Computed values

* C12H14CuN4O5 in C2: r²SCAN+rVV10 largest spin magnetic moment in an atom-centered sphere 0.66 μ_B
* Mg2(BO3)F in R-3c, rhombohedral: r2SCAN calculated energy gap 5.06 eV